Formula  Space group  Functional  Result
NaAg2TaSeS3  Pmn21  r2SCAN+rVV10  conventional cell volume 397.0 Å³; number of atoms in the cell 16; volume per atom 24.81 Å³
Sc6Bi2PS3  C2/m  hybrid DFT (HSE06)  unit-cell volume 497.5 Å³; number of atoms in the cell 24; volume per atom 20.73 Å³
tetragonal TbPO4  -  HSE06+D3  conventional cell volume (Z = 4) 284.4 Å³
MoReB  Fmmm  DFT (r2SCAN)  unit cell volume 282.5 Å³; number of atoms in the cell 24; volume per atom 11.77 Å³